Computed values

Cu2CoAlS4 [P-4m2] by r2SCAN -> density 3.96 g/cm³, energy above the lowest-energy combination of other phases 36 meV atom⁻¹, crystal binding energy relative to isolated atoms 4.17 eV per atom, DOS(EF) 0.50 per eV per atom
TiNF [Pmmn] by r2SCAN+rVV10 -> density 3.94 g/cm³, crystal binding energy relative to isolated atoms 6.05 eV per atom
Ra2ZnAs2 [Ibam] by r2SCAN+rVV10 -> density 6.85 g/cm³, energy above the lowest-energy combination of other phases -56 meV atom⁻¹, crystal binding energy relative to isolated atoms 3.28 eV per atom
NaC₇ [P2/m, #10] by r2SCAN+rVV10 -> density 2.12 g/cm³, energy above the lowest-energy combination of other phases 37 meV atom⁻¹, crystal binding energy relative to isolated atoms 6.85 eV per atom, DOS(EF) 0.22 per eV per atom
sodium ferrate(V) [Pmn2₁, #31] by r2SCAN -> density 3.14 g/cm³, energy above the lowest-energy combination of other phases 35 meV atom⁻¹, crystal binding energy relative to isolated atoms 3.99 eV per atom
rock-salt niobium carbide [Fm3̄m, #225], +0.8% biaxial strain in the (001) plane by PBEsol -> density 7.809 g/cm³, mean nearest-neighbor separation 2.218 Å, shortest Nb–neighbor distance in the first coordination shell 2.218 Å, longest Nb–X distance (X = first-shell neighbor) 2.243 Å, strain along the (001) plane normal -0.328 %; vs experiment: unstrained NbC (cubic, Fm-3m): density 7.82 g/cm³ (theoretical (fully dense))
Sr₆N₃Br₂F [P3̄m1, #164] by r2SCAN -> density 4.58 g/cm³, energy above the lowest-energy combination of other phases 6 meV atom⁻¹, crystal binding energy relative to isolated atoms 4.09 eV per atom
Al₃Ir₂ [P3̄m1, #164] by r2SCAN -> density 9.97 g/cm³, DOS(EF) 0.551 per eV per atom
Mo3Re2C [P4132] by r2SCAN -> density 13.59 g/cm³, energy above the lowest-energy combination of other phases 82 meV atom⁻¹, crystal binding energy relative to isolated atoms 6.59 eV per atom, DOS(EF) 0.80 per eV per atom
TbRhH2 [Fm-3m] by r2SCAN -> density 9.47 g/cm³, DOS(EF) 0.528 per eV per atom
MoAgNaO₄ [C2/c, #15] by r2SCAN -> density 4.48 g/cm³, crystal binding energy relative to isolated atoms 4.74 eV per atom
Pt₃Sb [I4/mmm, #139] by r2SCAN -> density 17.46 g/cm³, crystal binding energy relative to isolated atoms 5.08 eV per atom, DOS(EF) 0.13 per eV per atom
Cr₂MoSi₆ [I4/mmm, #139] by r2SCAN -> density 5.56 g/cm³, energy above the lowest-energy combination of other phases 19 meV atom⁻¹, crystal binding energy relative to isolated atoms 4.83 eV per atom, DOS(EF) 0.06 per eV per atom
copper stannate [P1̄, #2] by r2SCAN -> density 6.54 g/cm³, energy above the lowest-energy combination of other phases 118 meV atom⁻¹, crystal binding energy relative to isolated atoms 4.44 eV per atom
Fe₂MnGe₂ [Pmma, #51] by r2SCAN -> density 7.36 g/cm³, crystal binding energy relative to isolated atoms 4.11 eV per atom, DOS(EF) 0.446 per eV per atom
LiMoF4 [P2/c] by PBE -> density 4.44 g/cm³, energy above the lowest-energy combination of other phases 21 meV atom⁻¹, crystal binding energy relative to isolated atoms 4.60 eV per atom